[r²SCAN+U] Ni3MoO6 (R3): magnetic moment = 0.00 μB per atom
[HSE06@PBE] SrC2 (P-1), constrained to the CaC2 lattice: computed direct gap Eg,dir = 3.025 eV
[r²SCAN+rVV10] LaPSe (Pnma): distance to the convex hull = 0.0 meV per atom, cohesive energy (E_coh) = 5.29 eV atom⁻¹, theoretical density = 5.56 g/cm³
[HSE06 hybrid DFT] Rh3CuAl2 (P3m1): C33 = 352.0 GPa, C44 = 59.66 GPa, ν_VRH = 0.302, longitudinal wave velocity of the polycrystalline aggregate = 5.771 km/s, aggregate shear-wave velocity VS = 3.074 km/s, θD from elastic constants = 428.9 K